PET-OMat-S (machine-learned potential) predicts that trigonal SnSi₃ (P3m1, #156) has a conventional cell volume of 191.6 Å³ and a number of formula units Z of 2.